Formula, Symmetry, Functional, Result
cubic Ba₂AgSb, #225, HSE06 hybrid DFT, unit cell volume (Z = 4) 582.4 Å³
trigonal SnGe₄Pb₇, #156, PET-MAD-S 1.6 (machine-learned potential), unit cell volume (Z = 1) 350.3 Å³
triclinic Ac₃PdO₆, #2, r2SCAN meta-GGA, unit cell volume (10 atoms) 168.3 Å³
tetragonal CePdIn₅, #123, r2SCAN meta-GGA, unit cell volume 168.8 Å³; number of atoms in the cell 7
BiZn4Cr3(P2O7)4, P1, r2SCAN+U, unit cell volume (Z = 1) 505.6 Å³
tetragonal Na₄Ag₄SeSTe₂, #107, PBEsol+D3, unit cell volume 526.4 Å³; number of atoms in the cell 24
orthorhombic GaAl₄Sb₅, #44, PET-MAD-S 1.6+D3(BJ) (machine-learned potential), unit cell volume (20 atoms) 579.2 Å³
GdAg2, Imma, r2SCAN meta-GGA, unit cell volume 266.9 Å³; number of formula units Z 4; volume per atom 22.24 Å³